Computed values

hexagonal BaCsSb [P63/mmc] by r2SCAN+rVV10 -> Ba–Sb nearest-neighbor distance 3.56 Å, nearest-neighbour spacing d(Cs–Cs) 3.76 Å
K2AgSb [Cmcm], Sr on Ag's site by r2SCAN+rVV10 with HSE06 band edges (remark: further charges may be stable) -> number of unpaired electrons per defect of charge +1 0.00, number of unpaired electrons per defect of charge 0 1
tetragonal MnAs2O4 [P42/mbc], at 600 K by r2SCAN+U -> intragrain lattice thermal conductivity along a for a grain size of 100 nm 1.4 W/mK, κ_L along b in a single 100 nm grain 1.4 W/mK, single-grain lattice thermal conductivity κ_l (c axis, 100 nm grain) 2.6 W/mK
La8PdGe5 [I-4] by r2SCAN -> N(E_F) 0.34 per eV per atom
orthorhombic GaSc6Si2 [Immm] by r2SCAN -> 44 component of the elastic stiffness tensor in Voigt notation 47.9 GPa, 55 component of the elastic stiffness tensor in Voigt notation 65.6 GPa, 66 component of the elastic stiffness tensor in Voigt notation 66.1 GPa
CaSnO3 [Pnma], O vacancy, site 8d at 0.2 0.55 0.7 by DD-RSH-CAM -> ε(2+/+) − E_v 3.94 eV, E_c − ε(2+/+) 1.55 eV, ε(+/0) − E_v 4.06 eV, E_c − ε(+/0) 1.43 eV
monoclinic VZr2Se4 [C2/m] by r2SCAN -> Fermi-level DOS projected onto Zr 4d orbitals (per eV per Zr atom) 0.86, Fermi-level DOS projected onto V 3d orbitals (per eV per V atom) 0.43, Fermi-level DOS projected onto Se 4p orbitals (per eV per Se atom) 0.092
CoRuP [P4/nmm] by r2SCAN -> ρ_calc 8.38 g/cm^3, energy above the lowest-energy combination of other phases 140 meV/atom, E_coh 5.15 eV/atom, density of states at the Fermi energy 0.83 per eV per atom
rhombohedral FeBaSb2O6 [R3] by PBEsol -> elastic stiffness constant C44 27.37 GPa, largest atomic spin magnetic moment 3.662 μB, polycrystalline Poisson's ratio ν (Hill average) 0.374
ilmenite-type NbLiO3, Nb-on-Li antisite by HSE06 (remark: further charges may be stable) -> ε(4+/3+) − E_v 3.52 eV, E_c − ε(4+/3+) 1.98 eV, ε(3+/2+) − E_v 4.07 eV, E_c − ε(3+/2+) 1.43 eV, ε(2+/2-) − E_v 4.39 eV, E_c − ε(2+/2-) 1.11 eV
cubic VCsBr6 [F-43m] by HSE06 -> lattice constant a 10.88 Å, ρ_calc 3.420 g/cm^3, ⟨d_NN⟩ 2.600 Å
orthorhombic Au2Y5Te2 [Cmce] by r2SCAN+rVV10 -> Fermi-level DOS projected onto Y 4d orbitals (per eV per Y atom) 0.87, Fermi-level DOS projected onto Au 5d orbitals (per eV per Au atom) 0.046, Fermi-level DOS projected onto Te 5s orbitals (per eV per Te atom) 0.013, Fermi-level DOS projected onto Te 5p orbitals (per eV per Te atom) 0.076
monoclinic GaCoCe [C2/m] by r2SCAN (remark: metallic, and in good metals electrons carry most of the heat) -> ratio of bulk modulus to shear modulus 1.90, longitudinal sound velocity v_L 4.35 km/s, shear sound velocity 2.42 km/s, average elastic wave velocity v_m 2.69 km/s, θ_D 305 K, κ_min 0.74 W/mK
Ir(001) deposited on LaScO3(100) by r2SCAN+rVV10 (remark: this method failed a lab check: a work of adhesion's change between two substrates) -> work of separation 2.14 J m-2, W_ad (capped at 2γ_metal) 2.14 J m-2, contact angle 113 deg
Cs3As2Br9 [P-3m1] by r2SCAN+rVV10 shifted to the HSE06 gap -> calculated absorption onset relative to the band gap 0.05 eV, direct-transition absorption onset at α = 10 × 10⁴ cm⁻¹ 2.91 eV, linear absorption coefficient (direct transitions, 589 nm) 0.00 per μm, maximum theoretical PV efficiency for a 0.5-micrometer-thick absorber (direct absorption only) 10.2 %
orthorhombic Zn3PtY3 [Imm2] by r2SCAN -> bare plasma frequency ω_pl 3.22 eV, rms electron group velocity at E_F 3.39 ×10⁵ m/s, resistivity–mean free path product (ρλ) 17.3 ×10⁻¹⁶ Ω m², lowest free-carrier plasma energy 2.00 eV, maximum plasma frequency 3.94 eV, product of resistivity and electron mean free path along the most favourable axis 12.1 ×10⁻¹⁶ Ω m²
tetragonal ordered PdIn0.2Al0.8 [P4/mmm] by r2SCAN -> calculated energy gap 0.00 eV
epsilon-In2S3, electron carriers by HSE06 + spin-orbit coupling -> 300 K Seebeck coefficient when doped to 1e+18 carriers per cubic centimeter -215 μV K⁻¹, 300 K Seebeck coefficient when doped to 1e+19 carriers per cubic centimeter -71 μV K⁻¹
tetragonal HgAg2I4 [I-4], electron carriers by r2SCAN + spin-orbit coupling -> largest ratio of power factor to scattering time at 300 K with a thermopower of at least 100 μV/K in magnitude 1.9 ×10¹⁰ W/(m K² s), largest ratio of power factor to scattering time at 600 K with a thermopower of at least 100 μV/K in magnitude 6.5 ×10¹⁰ W/(m K² s)
orthorhombic Bi2SnSr2 [Cmc21] by PBEsol (remark: without LO-TO splitting) -> highest-frequency Γ mode without LO–TO splitting 140 cm⁻¹
Ag2FeAlO4 [P-3m1], at 300 K by r2SCAN+U -> 50% quantile of the κ_L-weighted phonon frequency distribution 95 cm⁻¹, 90% quantile of the κ_L-weighted phonon frequency distribution 272 cm⁻¹
URhIn [P-62m] by r2SCAN -> N(E_F) 0.99 per eV per atom
monoclinic SnAgLa2 [P21/m] by r2SCAN -> Fermi-level DOS projected onto La 5d orbitals (per eV per La atom) 0.66, Fermi-level DOS projected onto La 4f orbitals (per eV per La atom) 0.061, Fermi-level DOS projected onto Ag 4d orbitals (per eV per Ag atom) 0.029, Fermi-level DOS projected onto Sn 5s orbitals (per eV per Sn atom) 0.015, Fermi-level DOS projected onto Sn 5p orbitals (per eV per Sn atom) 0.22
tetragonal YLaS2F2 [P4mm] by r2SCAN shifted to the HSE06 gap -> index of refraction at 589 nm for light polarized perpendicular to the c-axis 2.47, refractive index for 589 nm light polarised parallel to the c-axis 2.27
monoclinic K3BrCl2F6 [C2/m] by PET-MAD-S 1.6 (machine-learned potential) -> heat of formation -1.86 eV/atom
CoNiCuSn [Amm2], 1 + 1 superlattice by PET-OMat-S (machine-learned potential) -> compression modulus 151 GPa
tetragonal Co2FeTi3 [P4/mmm] by r2SCAN -> compression modulus 149 GPa
rhombohedral BiInSe2 [R-3m] by PET-OMAD-S+D3(BJ) (machine-learned potential) -> elastic stiffness constant C44 37.43 GPa, polycrystalline Poisson's ratio ν (Hill average) 0.357, aggregate compressional wave velocity V_P 3.073 km/s, shear sound speed (polycrystalline) 1.450 km/s, elastic-constant Debye temperature T_D 163.9 K
tetragonal Ni2ScSb2 [P4/nmm], Sb-121 Mossbauer data by r2SCAN -> site-averaged isomer shift δ_IS (rel. to InSb) 1.38 mm/s
monoclinic Ca2SiS4 [P21/m], on the lattice of Sr2SiS4 by DD-r2SCANH -> calculated energy gap 4.51 eV
elpasolite AmNaCs2Cl6 by HSE06 -> calculated energy gap 3.01 eV
InCo2Cr Heusler alloy, on the lattice of TiCo2In by r2SCAN -> lowest optical-branch frequency at the BZ center (negative for an imaginary mode) 142.5 cm⁻¹